Computed values

Calculations on trigonal La2PdAu3Sn2 in P3m1 with DFT-r2SCAN yield an energy above the ground-state hull of 51 meV atom⁻¹, a crystal binding energy relative to isolated atoms of 4.38 eV per atom, a DOS at the Fermi level of 0.64 per eV per atom, a bare Sommerfeld coefficient of 12.08 mJ/(mol K²), a volumetric mass density of 10.66 g cm⁻³ and a DFT+SOC formation energy of -0.797 eV per atom. Calculations on NiPtGa4 in P4/mmm with DFT-r2SCAN yield an energy above the ground-state hull of 28 meV atom⁻¹, a crystal binding energy relative to isolated atoms of 4.09 eV per atom, a DOS at the Fermi level of 0.37 per eV per atom, a bare Sommerfeld coefficient of 5.22 mJ/(mol K²), a volumetric mass density of 9.15 g cm⁻³ and a DFT+SOC formation energy of -0.464 eV per atom. With DFT-r2SCAN, we obtain for hexagonal Sc6FeGe2 in P-62m an energy above the ground-state hull of 39 meV atom⁻¹, a crystal binding energy relative to isolated atoms of 4.60 eV per atom, a DOS at the Fermi level of 0.38 per eV per atom, a bare Sommerfeld coefficient of 8.01 mJ/(mol K²) and a volumetric mass density of 4.27 g cm⁻³. Calculations on quadruple perovskite NdCu3Fe4O12 with r²SCAN+U yield a vib. entropy (50 K) of 12 J/(mol K), a vib. entropy (100 K) of 68 J/(mol K), a vib. entropy (200 K) of 214 J/(mol K), a vib. entropy (298 K) of 350 J/(mol K), a vib. entropy (600 K) of 650 J/(mol K) and a vib. entropy (1000 K) of 894 J/(mol K). With r²SCAN, quasi-harmonic to first order, at constant pressure, with the electrons' part, if any, we obtain for orthorhombic perovskite ScAlO3 a r2SCAN-calculated heat capacity Cp at 300 K of 88.5 J/(mol K). Calculations on La8P3OTe4 in R-3m with r²SCAN+rVV10 yield an energy above the ground-state hull of 96 meV atom⁻¹, a crystal binding energy relative to isolated atoms of 5.56 eV per atom, a DOS at the Fermi level of 0.43 per eV per atom, a bare Sommerfeld coefficient of 16.2 mJ/(mol K²), a volumetric mass density of 6.19 g cm⁻³ and a DFT+SOC formation energy of -1.975 eV per atom. With DFT-r2SCAN, we obtain for tetragonal La2Ir3CuAl4 in P-4m2 an energy above the ground-state hull of 41 meV atom⁻¹, a crystal binding energy relative to isolated atoms of 5.55 eV per atom, a DOS at the Fermi level of 0.69 per eV per atom, a bare Sommerfeld coefficient of 16.3 mJ/(mol K²), a volumetric mass density of 9.04 g cm⁻³ and a DFT+SOC formation energy of -0.791 eV per atom. With DFT-r2SCAN, we obtain for monoclinic Hf3Pd4P4 in Pm an energy above the ground-state hull of 10 meV atom⁻¹, a crystal binding energy relative to isolated atoms of 5.46 eV per atom, a DOS at the Fermi level of 0.09 per eV per atom, a bare Sommerfeld coefficient of 2.3 mJ/(mol K²), a volumetric mass density of 9.88 g cm⁻³ and a DFT+SOC formation energy of -0.997 eV per atom. Calculations on the orthorhombic HfTa5Mn6(010) surface in Cmmm (12.9 Å thin film) with PBEsol+DMFT yield an electronic specific heat coefficient of 53.42 mJ/(mol K²). With DFT-r2SCAN, we obtain for tetragonal ordered Sr0.95Ca0.05 in P4/mmm a crystal binding energy relative to isolated atoms of 1.81 eV per atom, a DOS at the Fermi level of 0.69 per eV per atom, a bare Sommerfeld coefficient of 1.64 mJ/(mol K²) and a volumetric mass density of 2.51 g cm⁻³. With r²SCAN+rVV10, we obtain for trigonal PuMg2Sb2 in P-3m1 an energy above the ground-state hull of 0.0 meV atom⁻¹, a crystal binding energy relative to isolated atoms of 3.29 eV per atom, a DOS at the Fermi level of 0.39 per eV per atom, a bare Sommerfeld coefficient of 4.65 mJ/(mol K²), a volumetric mass density of 6.37 g cm⁻³ and a DFT+SOC formation energy of -0.665 eV per atom. Calculations on orthorhombic Ca2Zn2Ga in Immm with DFT-r2SCAN yield an energy above the ground-state hull of 24 meV atom⁻¹, a crystal binding energy relative to isolated atoms of 2.37 eV per atom, a DOS at the Fermi level of 0.38 per eV per atom, a bare Sommerfeld coefficient of 4.50 mJ/(mol K²) and a volumetric mass density of 4.19 g cm⁻³. Calculations on hexagonal ordered Ti0.75Zr0.25 in P-6m2 with PBEsol+DMFT yield an electronic specific heat coefficient of 2.376 mJ/(mol K²). With r²SCAN+rVV10, we obtain for tetragonal Ag2CuPTe4 in I-4 an isochoric heat capacity C_V at T = 50 K of 96.0 J/(mol K), an isochoric heat capacity C_V at T = 100 K of 149.6 J/(mol K), an isochoric heat capacity C_V at T = 200 K of 182.4 J/(mol K), an isochoric heat capacity C_V at T = 298 K of 191.2 J/(mol K), an isochoric heat capacity C_V at T = 600 K of 197.6 J/(mol K) and an isochoric heat capacity C_V at T = 1000 K of 198.4 J/(mol K). Calculations on rhombohedral Hf2V3Mn in R-3m with DFT-r2SCAN yield an energy above the ground-state hull of 0.0 meV atom⁻¹, a crystal binding energy relative to isolated atoms of 5.09 eV per atom, a DOS at the Fermi level of 0.87 per eV per atom, a bare Sommerfeld coefficient of 12.36 mJ/(mol K²), a volumetric mass density of 9.64 g cm⁻³ and a DFT+SOC formation energy of -0.102 eV per atom. With DFT-r2SCAN, we obtain for rhombohedral Ti2AlC in R3m a vib. entropy (50 K) of 1.6 J/(mol K), a vib. entropy (100 K) of 12.8 J/(mol K), a vib. entropy (200 K) of 44.4 J/(mol K), a vib. entropy (298 K) of 72.4 J/(mol K), a vib. entropy (600 K) of 133.2 J/(mol K) and a vib. entropy (1000 K) of 182.0 J/(mol K). Calculations on monoclinic Y5HfP6 in C2/m with DFT-r2SCAN yield an energy above the ground-state hull of 2 meV atom⁻¹, a crystal binding energy relative to isolated atoms of 5.74 eV per atom, a DOS at the Fermi level of 0.16 per eV per atom, a bare Sommerfeld coefficient of 4.6 mJ/(mol K²), a volumetric mass density of 5.12 g cm⁻³ and a DFT+SOC formation energy of -1.797 eV per atom. With DFT-r2SCAN, we obtain for ZnMoO4 in P-1 an isochoric heat capacity C_V at T = 50 K of 24.6 J/(mol K), an isochoric heat capacity C_V at T = 100 K of 57.6 J/(mol K), an isochoric heat capacity C_V at T = 200 K of 94.2 J/(mol K), an isochoric heat capacity C_V at T = 298 K of 112.8 J/(mol K), an isochoric heat capacity C_V at T = 600 K of 136.2 J/(mol K) and an isochoric heat capacity C_V at T = 1000 K of 144.6 J/(mol K). Calculations on orthorhombic Zr3BiN in Cmcm with DFT-r2SCAN yield an energy above the ground-state hull of 18 meV atom⁻¹, a crystal binding energy relative to isolated atoms of 5.84 eV per atom, a DOS at the Fermi level of 0.54 per eV per atom, a bare Sommerfeld coefficient of 6.35 mJ/(mol K²), a volumetric mass density of 8.69 g cm⁻³ and a DFT+SOC formation energy of -0.999 eV per atom. Calculations on CaFeAl4 in Pmma with DFT-r2SCAN yield an energy above the ground-state hull of 49 meV atom⁻¹, a crystal binding energy relative to isolated atoms of 3.78 eV per atom, a DOS at the Fermi level of 0.29 per eV per atom, a bare Sommerfeld coefficient of 4.14 mJ/(mol K²) and a volumetric mass density of 3.17 g cm⁻³. Calculations on tetragonal LaRu2SiAs in I4mm with PBEsol+DMFT yield an electronic specific heat coefficient of 4.815 mJ/(mol K²). Calculations on orthorhombic ordered Hf0.5Zr0.25Ti0.25O2 in Cmm2 with DFT-PBEsol yield a lowest optical phonon frequency at Γ (imaginary shown as negative) of 79.51 cm-1, a mean coefficient of linear thermal expansion at T = 300 K of 4.064 10⁻⁶/K, an average Grüneisen parameter at 300 K of 0.998, a constant-pressure heat capacity at 300 K of 57.96 J/(mol K) and an entropy (298.15 K) of 57.90 J/(mol K). With PBEsol+DMFT, we obtain for trigonal Re2Co3Zn in P-3m1 an electronic specific heat coefficient of 59.442 mJ/(mol K²). With PBEsol+DMFT, we obtain for rhombohedral Ni2SSe2 in R-3m an electronic specific heat coefficient of 7.980 mJ/(mol K²).